Compound & Symmetry & Theory & Result \\
\hline
orthorhombic Ir$_{5}$RhTi$_{2}$ & Amm2, no. 38 & DFT (r2SCAN) & cell volume V 228.3 Å³; number of formula units Z 2 \\
fluorite-type BaBr$_{2}$ & Fm$\bar{3}$m, no. 225 & hybrid DFT (HSE06) & cell volume V 460.7 Å³; number of atoms in the cell 12 \\
monoclinic Br$_{6}$In$_{3}$Na$_{2}$Rb & C2/m, no. 12 & r²SCAN+rVV10 & cell volume V (Z = 2) 789.8 Å³ \\
tetragonal AgAsNa$_{2}$O$_{4}$ & I$\bar{4}$, no. 82 & rev-vdW-DF2 & cell volume V 227.0 Å³; number of formula units Z 2; volume per atom 14.19 Å³ \\
tetragonal Nb$_{2}$O$_{6}$PbSr & P4/mmm, no. 123 & PET-MAD-S 1.6 (machine-learned potential) & cell volume V (Z = 1) 132.5 Å³ \\
triclinic C$_{6}$H$_{22}$Cl$_{4}$N$_{2}$Sn & P$\bar{1}$, no. 2 & r²SCAN+D3(BJ) & cell volume V 361.1 Å³; number of formula units Z 1 \\
Zr2Cd & I4/mmm & MACE-MPA-0 (machine-learned potential) & cell volume V 135.2 Å³; number of atoms in the cell 6 \\
Hf2S3Se & P-3m1 & PBE+D3(BJ) & cell volume V (12 atoms) 266.1 Å³; volume per atom 22.18 Å³ \\
orthorhombic NiO$_{2}$Zn & Pmmm, no. 47 & SevenNet-0 (machine-learned potential) & cell volume V (Z = 1) 39.18 Å³; volume per atom 9.794 Å³ \\
cubic O$_{6}$Os$_{2}$Rb & Fd$\bar{3}$m, no. 227 & PBE+D3 & cell volume V 1050 Å³; number of atoms in the cell 72; volume per atom 14.58 Å³ \\
rhombohedral B$_{2}$NP & R3m, no. 160 & PET-MAD-S 1.6 (machine-learned potential) & cell volume V (hexagonal axes, 12 atoms) 105.9 Å³; volume per atom 8.826 Å³ \\
TiO2 & P3121 & SevenNet-0 (machine-learned potential) & cell volume V 181.0 Å³; number of atoms in the cell 9 \\
fct CoPt & - & SCAN+rVV10 & cell volume V 25.76 Å³; number of formula units Z 1; volume per atom 12.88 Å³ \\
Al3BiAsSb & P3m1 & DFT (r2SCAN) & cell volume V 168.2 Å³; number of formula units Z 1 \\
cubic In$_{5}$La$_{3}$O$_{12}$ & Ia$\bar{3}$d, no. 230 & DFT (r2SCAN) & cell volume V 2389 Å³; number of atoms in the cell 160 \\
triclinic Fe$_{4}$RaS$_{7}$ & P1, no. 1 & DFT (r2SCAN) & cell volume V 271.6 Å³; number of atoms in the cell 12 \\